Computed values

Compound  Symmetry  Method  Remark  Result
rhombohedral intermetallic PtCu4  R-3m  DFT (r2SCAN)  -  cell volume V (hexagonal axes, 15 atoms) 188.0 Å³; volume per atom 12.53 Å³
tetragonal titanium(IV) sulfide  I4_1/amd  DFT (PBEsol)  -  cell volume V (12 atoms) 226.2 Å³; volume per atom 18.85 Å³
tetragonal potassium manganese antimonide KMnSb  P4/nmm  DFT (r2SCAN)  -  cell volume V 177.8 Å³; number of formula units Z 2
Ca3N2  P63/mmc  PBEsol+D3(BJ)  -  cell volume V 181.2 Å³; number of atoms in the cell 10; volume per atom 18.12 Å³
tetragonal yttrium iron boride YFeB  P4/nmm  hybrid DFT (HSE06)  doubtful: the cell isn't fully relaxed  cell volume V 96.02 Å³; number of formula units Z 2
RaCaNi  P21/m  r²SCAN+rVV10  -  cell volume V 215.8 Å³; number of formula units Z 2
tetragonal hafnium orthosilicate  I4_1md  DFT (PBEsol)  -  cell volume V (Z = 4) 246.5 Å³
cubic intermetallic YCo2Sn  Fm-3m  DFT (r2SCAN)  -  cell volume V (16 atoms) 271.8 Å³